First-principles data

Formula & Space group & Case & Theory & Remark & Result & observed \\
\hline
BiIn$_{2}$Sb & I$\bar{4}$2d, no. 122 & - & r²SCAN+rVV10 & - & distance to the convex hull 2 meV atom⁻¹; atomization energy per atom 2.78 eV atom⁻¹; D(E$_{F}$) 0.004 per eV per atom; bare Sommerfeld coefficient 0.04 mJ/(mol K²); density 6.42 g/cm^3; ΔE$_{f}$ with SOC -0.111 eV atom⁻¹ & - \\
Pt$_{3}$CoSc$_{4}$ & I4/mmm, no. 139 & - & r²SCAN & - & distance to the convex hull 4 meV atom⁻¹; atomization energy per atom 5.82 eV atom⁻¹; D(E$_{F}$) 0.50 per eV per atom; bare Sommerfeld coefficient 9.52 mJ/(mol K²); density 9.86 g/cm^3; ΔE$_{f}$ with SOC -1.070 eV atom⁻¹ & - \\
AgBa$_{2}$AtO$_{6}$ & R$\bar{3}$, no. 148 & - & r²SCAN & - & distance to the convex hull 0.0 meV atom⁻¹; D(E$_{F}$) 0.20 per eV per atom; bare Sommerfeld coefficient 4.8 mJ/(mol K²); density 7.28 g/cm^3; ΔE$_{f}$ with SOC -1.474 eV atom⁻¹ & - \\
MnBi$_{2}$Se$_{4}$ & C2/m, no. 12 & - & r²SCAN+rVV10 & - & constant-volume heat capacity (Cv, 50 K) 84.0 J/(mol K); constant-volume heat capacity (Cv, 100 K) 138.6 J/(mol K); constant-volume heat capacity (Cv, 200 K) 163.8 J/(mol K); constant-volume heat capacity (Cv, 298 K) 169.4 J/(mol K); constant-volume heat capacity (Cv, 600 K) 173.6 J/(mol K); constant-volume heat capacity (Cv, 1000 K) 174.3 J/(mol K) & - \\
VTaZr$_{2}$N$_{2}$ & P4mm, no. 99 & - & PBEsol+DMFT & - & Sommerfeld constant 8.970 mJ/(mol K²) & - \\
NiCaAsN & P4/nmm, no. 129 & - & r²SCAN & - & distance to the convex hull 0.0 meV atom⁻¹; atomization energy per atom 4.36 eV atom⁻¹; D(E$_{F}$) 0.29 per eV per atom; bare Sommerfeld coefficient 2.72 mJ/(mol K²); density 5.28 g/cm^3 & - \\
PuCe$_{3}$K$_{3}$Se$_{8}$ & R$\bar{3}$m, no. 166 & - & r²SCAN+rVV10 & - & distance to the convex hull 25 meV atom⁻¹; atomization energy per atom 4.67 eV atom⁻¹; D(E$_{F}$) 1.07 per eV per atom; bare Sommerfeld coefficient 37.9 mJ/(mol K²); density 4.84 g/cm^3; ΔE$_{f}$ with SOC -1.929 eV atom⁻¹ & - \\
Sn$_{4}$Co$_{8}$CaSr & I422, no. 97 & - & PBEsol+DMFT & - & Sommerfeld constant 152.9 mJ/(mol K²) & - \\
TaMn$_{2}$Ag$_{2}$S$_{6}$ & C2/m, no. 12 & - & r²SCAN & - & distance to the convex hull 61 meV atom⁻¹; atomization energy per atom 4.19 eV atom⁻¹; D(E$_{F}$) 0.24 per eV per atom; bare Sommerfeld coefficient 6.2 mJ/(mol K²); density 5.51 g/cm^3; ΔE$_{f}$ with SOC -0.742 eV atom⁻¹ & - \\
Nb$_{3}$SbS$_{6}$ & R3m, no. 160 & - & PET-OMat, harmonic, at constant volume, on a structure that the potential relaxed and DFT didn't & - & MLIP harmonic C$_{V}$(298 K) 220 J/(mol K) & - \\
InCuEr & P$\bar{6}$2m, no. 189 & - & r²SCAN & - & distance to the convex hull 0.0 meV atom⁻¹; D(E$_{F}$) 0.35 per eV per atom; bare Sommerfeld coefficient 2.46 mJ/(mol K²); density 9.43 g/cm^3 & - \\
GaBa$_{2}$Te & Cmcm, no. 63 & - & r²SCAN+rVV10 & - & distance to the convex hull 67 meV atom⁻¹; atomization energy per atom 3.73 eV atom⁻¹; D(E$_{F}$) 0.07 per eV per atom; bare Sommerfeld coefficient 0.68 mJ/(mol K²); density 4.87 g/cm^3; ΔE$_{f}$ with SOC -1.235 eV atom⁻¹ & - \\
Al$_{2}$Mg$_{4}$LiNa$_{3}$P$_{6}$O$_{24}$ & Cc, no. 9 & element: Mg & a learned potential, harmonic, at constant volume, on a structure that the potential relaxed and DFT didn't & - & MLIP harmonic C$_{V}$(298 K) 640 J/(mol K) & - \\
glassy HfTaO$_{x}$ (Hf:Ta = 89:11) & - & - & r²SCAN+rVV10 & a learned potential made the glass & vibrational entropy at 300 K 2.44 k_B per atom; phonon zero-point energy 68.1 meV atom⁻¹ & - \\
TiAl$_{2}$O$_{5}$ & P$\bar{1}$, no. 2 & - & a learned potential, harmonic, on a structure that the potential relaxed and DFT didn't & - & vibrational entropy at 298 K by a learned potential 101.6 J/(mol K) & TiAl2O5 (Cmcm): standard entropy = 109.7 J/(mol K) (298 K) \\
LaBa$_{5}$S$_{6}$ & C2/m, no. 12 & - & r²SCAN+rVV10 & - & distance to the convex hull 18 meV atom⁻¹; atomization energy per atom 5.25 eV atom⁻¹; D(E$_{F}$) 0.23 per eV per atom; bare Sommerfeld coefficient 6.5 mJ/(mol K²); density 4.55 g/cm^3 & - \\
Sn$_{2}$V$_{4}$CN & P$\bar{3}$m1, no. 164 & - & r²SCAN & - & distance to the convex hull 85 meV atom⁻¹; atomization energy per atom 5.25 eV atom⁻¹; D(E$_{F}$) 0.53 per eV per atom; bare Sommerfeld coefficient 10.00 mJ/(mol K²); density 7.11 g/cm^3; ΔE$_{f}$ with SOC -0.546 eV atom⁻¹ & - \\
Co$_{5}$Y$_{2}$Sb$_{2}$ & P4/mmm, no. 123 & - & PBEsol+DMFT & - & Sommerfeld constant 79.713 mJ/(mol K²) & - \\
Mn$_{4}$V$_{4}$C & P4/mmm, no. 123 & double counting: fixed, bands: r2scan, kelvin: 600 & r²SCAN+DMFT at 600 K with a fixed double counting & - & magnetic-ion contribution to the states at the poorer edge of the DMFT gap (0 if there is no gap or a wide band sets it) 0.00 %; electronic heat capacity coefficient by DMFT 20.7 mJ/(mol K²) & - \\
TaGaPtO$_{6}$ & P4$_{2}$nm, no. 102 & - & r²SCAN & - & constant-volume heat capacity (Cv, 50 K) 21.6 J/(mol K); constant-volume heat capacity (Cv, 100 K) 63.0 J/(mol K); constant-volume heat capacity (Cv, 200 K) 126.9 J/(mol K); constant-volume heat capacity (Cv, 298 K) 163.8 J/(mol K); constant-volume heat capacity (Cv, 600 K) 205.2 J/(mol K); constant-volume heat capacity (Cv, 1000 K) 216.9 J/(mol K) & - \\
HfFeSi2 & Immm & - & r²SCAN & - & distance to the convex hull 2 meV atom⁻¹; atomization energy per atom 5.67 eV atom⁻¹; D(E$_{F}$) 0.41 per eV per atom; bare Sommerfeld coefficient 3.88 mJ/(mol K²); density 8.64 g/cm^3; ΔE$_{f}$ with SOC -0.578 eV atom⁻¹ & - \\
Sn$_{4}$CuCo & P4/mmm, no. 123 & - & r²SCAN & - & distance to the convex hull 68 meV atom⁻¹; atomization energy per atom 3.54 eV atom⁻¹; D(E$_{F}$) 0.31 per eV per atom; bare Sommerfeld coefficient 4.38 mJ/(mol K²); density 8.00 g/cm^3; ΔE$_{f}$ with SOC 0.071 eV atom⁻¹ & - \\
Ag$_{6}$TeO$_{6}$ & R$\bar{3}$, no. 148 & - & r²SCAN & - & constant-volume heat capacity (Cv, 50 K) 105 J/(mol K); constant-volume heat capacity (Cv, 100 K) 165 J/(mol K); constant-volume heat capacity (Cv, 200 K) 239 J/(mol K); constant-volume heat capacity (Cv, 298 K) 276 J/(mol K); constant-volume heat capacity (Cv, 600 K) 309 J/(mol K); constant-volume heat capacity (Cv, 1000 K) 318 J/(mol K) & - \\
AuV & P4/mmm, no. 123 & - & PBEsol+DMFT & - & Sommerfeld constant 13.372 mJ/(mol K²) & - \\
1T-VS2 & P-3m1 & -1.2% uniaxial strain along [11-20] & PBEsol+DMFT & - & Sommerfeld constant 9.177 mJ/(mol K²) & - \\
GaTi$_{2}$ScC & P4/mmm, no. 123 & - & r²SCAN & - & distance to the convex hull 72 meV atom⁻¹; atomization energy per atom 5.47 eV atom⁻¹; D(E$_{F}$) 0.56 per eV per atom; bare Sommerfeld coefficient 6.60 mJ/(mol K²); density 4.82 g/cm^3 & - \\
V5WN6 & P-62m & - & PBEsol+DMFT & - & Sommerfeld constant 6.61 mJ/(mol K²) & - \\
CaSr$_{3}$Te$_{4}$ & Cmmm, no. 65 & - & r²SCAN+rVV10 & - & constant-volume heat capacity (Cv, 50 K) 102.4 J/(mol K); constant-volume heat capacity (Cv, 100 K) 164.0 J/(mol K); constant-volume heat capacity (Cv, 200 K) 189.6 J/(mol K); constant-volume heat capacity (Cv, 298 K) 195.2 J/(mol K); constant-volume heat capacity (Cv, 600 K) 198.4 J/(mol K); constant-volume heat capacity (Cv, 1000 K) 199.2 J/(mol K) & - \\
glassy Ta–N (67 at.% Ta and 33 at.% N) & - & - & r²SCAN & a learned potential made the glass; some cells are partly ordered & total DOS at the Fermi level 0.43 per eV per atom; γ$_{band}$ 1.2 ×10⁻⁴ k_B/K per atom & - \\
NbMnMg$_{2}$O$_{6}$ & P1, no. 1 & - & r²SCAN+U & - & constant-volume heat capacity (Cv, 50 K) 14 J/(mol K); constant-volume heat capacity (Cv, 100 K) 59 J/(mol K); constant-volume heat capacity (Cv, 200 K) 143 J/(mol K); constant-volume heat capacity (Cv, 298 K) 187 J/(mol K); constant-volume heat capacity (Cv, 600 K) 230 J/(mol K); constant-volume heat capacity (Cv, 1000 K) 242 J/(mol K) & - \\
Cu$_{4}$NaS$_{4}$ & P$\bar{3}$m1, no. 164 & - & r²SCAN & - & distance to the convex hull 8 meV atom⁻¹; atomization energy per atom 3.64 eV atom⁻¹; D(E$_{F}$) 0.24 per eV per atom; bare Sommerfeld coefficient 5.22 mJ/(mol K²); density 4.46 g/cm^3 & - \\
Au$_{3}$Rh & Pm$\bar{3}$m, no. 221 & - & PBEsol+DMFT & - & Sommerfeld constant 9.524 mJ/(mol K²) & - \\